DFT results

| crystal | space group | theory | electron-phonon coupling constant λ |
|---|---|---|---|
| LuTi$_3$H$_8$ | Pm-3m | linear response in PBEsol | 0.29 |
| θ-CuGa$_2$ | P4/mmm | linear response in PBEsol | 0.37 |
| TlPb$_6$S$_7$ | R-3 | linear response in PBEsol | 0.71 |
| Ti$_3$N$_2$H$_2$ | R-3m | linear response in PBEsol | 0.37 |